Computed values

## CoPd3As2 [Ibam, orthorhombic]
r2SCAN meta-GGA results
plasma frequency ωp: 3.36 eV
√⟨v_F²⟩: 4.20 ×10⁵ m/s
λ × ρ0: 19.6 ×10⁻¹⁶ Ω m²
lowest plasma frequency ωp: 1.90 eV
ωp,max: 4.09 eV
product of bulk resistivity and mean free path (ρ0λ) along the optimal axis: 14.5 ×10⁻¹⁶ Ω m²

## La8O8Te3Se [P4/mmm, tetragonal], at 600 K
r2SCAN meta-GGA results
frequency at which the normalised accumulated lattice thermal conductivity reaches 50%: 73 cm-1
frequency at which the normalised accumulated lattice thermal conductivity reaches 90%: 352 cm-1